Calculated properties

Ca2O2F2 [#12] | r2SCAN+rVV10 | unit cell volume: 154.8 Å³ | number of atoms in the cell: 12
Mo2Hf2C3N [#47] | MS-PBEl | cell volume V (Z = 1): 90.57 Å³
Zn3Pt4Ba5K3C12P [#156] | r2SCAN+rVV10 | cell volume (28 atoms): 598.4 Å³
GaBr [#63] | HSE06+D3(BJ) | unit cell volume: 228.0 Å³ | number of formula units Z: 4
Ti2HfCN2 [Imm2] | DFT (PBEsol) | volume of the unit cell (Z = 2): 123.5 Å³
Pb2RhRuBa2 [#115] | r2SCAN meta-GGA | unit cell volume (6 atoms): 179.2 Å³ | volume per atom: 29.87 Å³
Ni2PdMn [#99] | DFT (PBE) | conventional cell volume (8 atoms): 103.0 Å³
GaCl2F [#12] | r2SCAN+rVV10 | volume of the unit cell (16 atoms): 337.1 Å³ | volume per atom: 21.07 Å³
Sr2AuP [R3m] | WC | cell volume V (hexagonal axes, Z = 3): 359.7 Å³
Mo4SiGe [#97] | r2SCAN-L | cell volume: 179.9 Å³ | number of atoms in the cell: 12 | volume per atom: 14.99 Å³
cubic PbF2 | r2SCAN meta-GGA | unit cell volume (12 atoms): 207.6 Å³
CuRhCa3 [#11] | r2SCAN meta-GGA | cell volume (Z = 2): 246.9 Å³